Simulation summary

Crystal & Symmetry & Theory & Remark & Result \\
\hline
LaAgO & P4/nmm & SevenNet-l3i5 (machine-learned potential) & - & unit cell volume (6 atoms) 135.4 Å³ \\
B$_4$NPAs$_2$ & Pmm2 & LDA & - & unit cell volume (8 atoms) 116.8 Å³; volume per atom 14.60 Å³ \\
Pt$_2$As & P4/nmm & SevenNet-l3i5 (machine-learned potential) & doubtful: it relaxed to a cell whose proportions differ from the given one's by over 8% & unit cell volume (Z = 2) 105.8 Å³; volume per atom 17.63 Å³ \\
MgGdSc2Pt2 & C2/m & r²SCAN & - & unit cell volume (12 atoms) 248.1 Å³; volume per atom 20.67 Å³ \\
Au$_2$Al$_3$Si$_5$ & Cmcm & r²SCAN & - & unit cell volume (40 atoms) 780.4 Å³ \\
GdAl2 & Fd-3m & r²SCAN & - & unit cell volume (Z = 8) 489.8 Å³ \\
IrRhCo$_2$ & R$\bar{3}$m & PBE & - & unit cell volume (hexagonal axes) 154.3 Å³; number of atoms in the cell 12 \\
Cu2WTe4 & I-42m & PBE & - & unit cell volume (Z = 2) 423.1 Å³ \\